Simulation summary

| Formula | Symmetry | Method | Unit cell volume [Å³] | Number of formula units Z | Volume per atom [Å³] |
|---|---|---|---|---|---|
| Mg2Cd2HgSeTe4 | Cm | PBEsol | 651.6 | 2 | 32.58 |